HSE gives GdTe<sub>2</sub> (#129) a calculated energy band gap of 0.00 eV.